LaAgSn [P63/mmc]
functional: r²SCAN
ρλ along the worst axis: 123 ×10⁻¹⁶ Ω m²

Ag3Ga2Sn [Cmcm, #63]
functional: r²SCAN
ρλ along the worst axis: 13.9 ×10⁻¹⁶ Ω m²